With r2SCAN with HSE06's shift, we obtain for amorphous Si29.1Al3.9B2.5O58.1N6.5 (remark: a learned potential made the glass) a calculated Tauc band gap of 6.403 eV and a real part of the refractive index at 633 nm of 1.546.